Compound, Space group, Method, Unit-cell parameter a [Å], c-axis length [Å], Density [g cm⁻³], Average nearest-neighbor distance [Å]
rhombohedral Zn4SeTe3, R3m, r2SCAN, 4.250, 41.56, 5.542, 2.572